First-principles data

When LaCoSi3 (space group I4mm) is calculated with r2SCAN, the ħω_p,a is 4.0 eV and the ħω_p,c is 3.5 eV.
When C14 Laves phase CsNa2 (space group P63/mmc) is calculated with r2SCAN, the ħω_p,a is 2.8 eV and the ħω_p,c is 2.7 eV.
We ran r2SCAN on CaLaAgSi3 (space group Fmmm) and found that its ħω_p,a is 3.2 eV, its ω_p (E ∥ b) is 2.2 eV and its ħω_p,c is 3.6 eV.
When MoRh2Zn (space group P4/mmm) is calculated with r2SCAN, the Drude plasma energy is 6.5 eV, the square root of the mean-square Fermi velocity is 0.63 ×10⁶ m/s, the spin-summed density of states at the Fermi energy is 0.57 per eV per atom, the Eliashberg coupling constant λ is 0.50, the electron–phonon transport coupling constant λ_tr is 0.53 and the phonon energy ħω where cumulative λ_tr(ω) reaches λ_tr/2 is 17 meV.
We ran PBEsol+SOC on Ta5As4 (space group I4/m) and found that its ħω_p,a is 2.2 eV and its ħω_p,c is 3.0 eV.
We ran r2SCAN on 2H-Ag and found that its ħω_p,a is 9.3 eV and its ħω_p,c is 9.2 eV. Measurements on Ag (Fm-3m) find a plasma energy of 9.2 eV (Drude plasma energy). Measurements on Ag (phase not stated) find a plasma energy of 9.01 eV (Drude fit to measurements, epsilon infinity taken as 1).
When PtB (space group P-3m1) is calculated with r2SCAN, the Drude plasma energy is 3.3 eV, the square root of the mean-square Fermi velocity is 0.74 ×10⁶ m/s, the spin-summed density of states at the Fermi energy is 0.09 per eV per atom, the Eliashberg coupling constant λ is 0.11, the electron–phonon transport coupling constant λ_tr is 0.12 and the phonon energy ħω where cumulative λ_tr(ω) reaches λ_tr/2 is 10 meV.
When BaPtGe3 (space group I4mm) is calculated with r2SCAN, the ħω_p,a is 5.0 eV and the ħω_p,c is 4.0 eV.